Calculated properties

With PBEsol+DMFT, we obtain for TiTa₂WN₄ (P3m1, No. 156) a linear specific heat coefficient γ of 4.568 mJ/(mol K²). With PBEsol+DMFT, we obtain for VPd₅ (010) (Cmmm, No. 65) (5.7 Å film) a linear specific heat coefficient γ of 16.050 mJ/(mol K²). Calculations on Co₃NiAl₆ (Amm2, No. 38) (on the lattice of Ru3NiAl6) with PBEsol+DMFT yield a linear specific heat coefficient γ of 28.34 mJ/(mol K²). Calculations on Y₂TaNbPb₂ (P4̄m2, No. 115) with PBEsol+DMFT yield a linear specific heat coefficient γ of 16.110 mJ/(mol K²). With PBEsol+DMFT, we obtain for Fe2Pt4SeS3 (Cm) a linear specific heat coefficient γ of 18.48 mJ/(mol K²). Calculations on AuPdSn (P4/nmm, No. 129) (on the lattice of AuInSn) with PBEsol+DMFT yield a linear specific heat coefficient γ of 3.852 mJ/(mol K²). With PBEsol+DMFT, we obtain for Lu₃Ru₂Al (P4/mmm, No. 123) (-2.4% biaxial strain in the (001) plane) a linear specific heat coefficient γ of 7.110 mJ/(mol K²). Calculations on Ni₂MgSb (Fm3̄m, No. 225) with PBEsol+DMFT yield a linear specific heat coefficient γ of 4.464 mJ/(mol K²).